DFT results

* Sc(SO$_4$)Cl (space group P4/nmm): r²SCAN energy spacing of the two uppermost valence bands 0.00 eV